Simulation summary

Formula, Symmetry, Method, Result
W2NbS3Te2Se, "Cm, monoclinic", rVV10, unit cell volume 402.0 Å³; number of atoms in the cell 18
RhWTi2, "P4/mmm, tetragonal", rSCAN, unit cell volume (4 atoms) 60.80 Å³
Zn4NaAs3, "P63/mmc, hexagonal", r2SCAN meta-GGA, unit cell volume 326.4 Å³; number of atoms in the cell 16
Ga4PAs2Sb, "Cm, monoclinic", PET-OMat-S (machine-learned potential), unit cell volume 392.5 Å³; number of formula units Z 2
SnSi2Ge3, "I-4m2, tetragonal", DFT (PBEsol), unit cell volume (12 atoms) 281.4 Å³
InAcO3, "Pnma, orthorhombic", HSE06 hybrid DFT, unit cell volume (Z = 4) 292.8 Å³; volume per atom 14.64 Å³
Nb8Ag3Pd, C2/m, r²SCAN+SOC, unit cell volume (24 atoms) 416.9 Å³
IrSe2, R-3m, rev-vdW-DF2, "unit cell volume (hexagonal axes, Z = 3) 192.2 Å³"
ScGe2, "Cmcm, orthorhombic", r²SCAN+D3(BJ), unit cell volume 216.0 Å³; number of atoms in the cell 12
Ga3In3Sc2O12, "R3, rhombohedral", DFT (PBEsol), unit cell volume (hexagonal axes) 677.5 Å³; number of formula units Z 3
NiH, Fm-3m, AM05, unit cell volume 49.26 Å³; number of atoms in the cell 8; volume per atom 6.158 Å³
YGaB2O6, R-3, SevenNet-0 (machine-learned potential), unit cell volume (hexagonal axes) 313.5 Å³; number of formula units Z 3
AgCo4Rh, "P-6, hexagonal", MACE-MPA-0 (machine-learned potential), unit cell volume 77.26 Å³; number of formula units Z 1
D019 Ir3Mo, -, r²SCAN+SOC, unit cell volume (8 atoms) 115.0 Å³
TiNaRb2F6, "Immm, orthorhombic", r²SCAN+U, unit cell volume 307.6 Å³; number of formula units Z 2
Mo2VHf2, "R-3m, rhombohedral", r²SCAN+SOC, "unit cell volume (hexagonal axes, Z = 3) 260.0 Å³"
FeSb2O4, P42/mbc, AM05, unit cell volume (Z = 4) 426.2 Å³
SnRbSb, "Imm2, orthorhombic", HSEsol, unit cell volume (Z = 4) 424.4 Å³
ZnCo2Fe, "Fm-3m, cubic", DFT (PBEsol), unit cell volume 176.3 Å³; number of atoms in the cell 16
CdAs, "P63mc, hexagonal", PET-MAD-S 1.6 (machine-learned potential), unit cell volume (Z = 2) 107.9 Å³
Cd2P3I, "C2/c, monoclinic", r²SCAN+D4, unit cell volume (24 atoms) 572.9 Å³; volume per atom 23.87 Å³
Ga2Cu2Te3Se, "C2, monoclinic", r²SCAN+rVV10, unit cell volume 407.8 Å³; number of formula units Z 2; volume per atom 25.49 Å³
ordered SrMg0.25Zn0.75, "I4/mmm, tetragonal", PET-OMAD-S (machine-learned potential), unit cell volume (32 atoms) 943.7 Å³
SnGe3S8, "P-4, tetragonal", DFT (PBEsol), unit cell volume 294.2 Å³; number of formula units Z 1